Hf7Co2As2 in Imm2 by DFT (r2SCAN) -> distance between the nearest hafnium and cobalt atoms 2.52 Å, distance between the nearest hafnium and arsenic atoms 2.75 Å
Sn2Te5 in C2/m, at a temperature of 300 K by r2SCAN+rVV10 -> lattice contribution to the thermal conductivity along a within one grain of size 100 nm 0.46 W/m·K, b-axis lattice thermal conductivity of a single 100 nm grain 1.5 W/m·K, intragranular κ_lat along the c axis (grain size 100 nm) 0.45 W/m·K
NiIrF6 in R-3 by r2SCAN+U and HSE06 -> highest polar longitudinal optical phonon frequency 656 cm-1
Ca2GeTe2F2 in P-4m2 by hybrid DFT (HSE06) -> V/N 24 A^3/atom
FeRu4Ga3 in I4/mmm by DFT (r2SCAN) -> partial DOS of Fe 3d states at EF per eV and Fe atom 0.32, partial DOS of Ru 4d states at EF per eV and Ru atom 1.19, partial DOS of Ga 4s states at EF per eV and Ga atom 0.012, partial DOS of Ga 4p states at EF per eV and Ga atom 0.099
Ca2Au15In2 in R-3m by DFT (r2SCAN) -> ε2^inter(0.5 eV) 123, ε2^inter(0.75 eV) 57, ε2^inter(1 eV) 36, ε2^inter(1.25 eV) 23, ε2^inter(1.5 eV) 18, ε2^inter(2 eV) 11
NdSmBr3 in C2/m by hybrid DFT (HSE06) (remark: 4f levels left out) -> calculated direct gap Eg^dir 1.13 eV
C9H14N2O2 in P21 by r2SCAN+rVV10 -> effective mass of electrons 3.90 m_e
Pt2Sc2O7 in Fd-3m, at a temperature of 600 K by DFT (r2SCAN) -> frequency at 50% cumulative lattice thermal conductivity 56 cm-1, frequency at 90% cumulative lattice thermal conductivity 130 cm-1
AcMn2PaO8 in I-4 by r2SCAN+U -> electron effective mass in the ab plane 8.6 m_e, conduction-band effective mass along c 22 m_e
RbMgCl3 in P63/mmc, (10-12) surface plane, top layer a half layer of Cl, then Mg, from the bulk band edges by r2SCAN+rVV10 -> surface ionization energy 7.8 eV
Ca6SeS5 in C2/m by DFT (r2SCAN) -> E_f -2.4 eV atom⁻¹
scheelite-type SrMoO4, C at the O position (C_O), at the defect's most favorable μ limit by r2SCAN with HSE06 band edges (remark: further charges may be stable) -> formation energy (EF = Eg/2) 3.67 eV
La5Ag in Cm by DFT (r2SCAN) -> unscreened plasma frequency 2.43 eV, Fermi-surface rms average of vF 2.61 ×10⁵ m/s, electrical resistivity times electron MFP 23.6 ×10⁻¹⁶ Ω m², smallest principal plasma frequency 2.17 eV, maximum Drude plasma frequency 2.59 eV, product of bulk resistivity and mean free path (ρ0λ) along the optimal axis 21.1 ×10⁻¹⁶ Ω m²
RhSbO4 in I41md by DFT (r2SCAN) -> pressure derivative of the band gap 21.2 meV/GPa, calculated slope of Eg versus the natural logarithm of volume -4.74 eV, calculated rate of change of the minimum vertical gap with the natural logarithm of volume -4.86 eV, bulk modulus under hydrostatic loading 224 GPa
Sr2Pd4BiAs3 in P-4m2 by DFT (r2SCAN) -> mean atoms-in-molecules (AIM) charge on Sr 1.43 e, mean atoms-in-molecules (AIM) charge on Pd -0.45 e, mean atoms-in-molecules (AIM) charge on Bi 0.23 e, mean atoms-in-molecules (AIM) charge on As -0.43 e